Computed values

With DFT-LDA, we obtain for Cd3In2O8Si [Cm] a cell volume of 354.7 Å³ and a number of formula units Z of 2.